Calculations on monoclinic P4Pd4Ti3 (Pm) with r²SCAN yield a colour parameter L* of 77, a CIELAB a* (+ red, − green) of 0.00, a CIE b* of 3 and a CIELAB chroma C* of 3.
With r2SCAN+rVV10, we obtain for a film of rutile IrO2(110) on trigonal ZrS2(0001) (remark: this method failed a lab check: work of separation) a work of separation of 0.71 J/m2.
Calculations on rhombohedral Cl3IrTe6 (R-3c) (at 300 K) with r2SCAN+rVV10 yield a phonon frequency below which 50% of the heat is carried of 29 1/cm and a phonon frequency below which 90% of the heat is carried of 86 1/cm.
Calculations on a-B48C13N39 (density 3.109 g/cm³) with r2SCAN+rVV10 (remark: a learned potential made the glass; the glass is under strong stress; this method failed its lab check; its conductivities tend to be low) yield a vibrational thermal conductivity at 100 K in the Allen–Feldman model of 0.459 W/(m·K), a vibrational thermal conductivity at 150 K in the Allen–Feldman model of 0.901 W/(m·K), a vibrational thermal conductivity at 200 K in the Allen–Feldman model of 1.36 W/(m·K), a vibrational thermal conductivity at 250 K in the Allen–Feldman model of 1.79 W/(m·K), a vibrational thermal conductivity at 400 K in the Allen–Feldman model of 2.69 W/(m·K) and a vibrational thermal conductivity at 500 K in the Allen–Feldman model of 3.05 W/(m·K).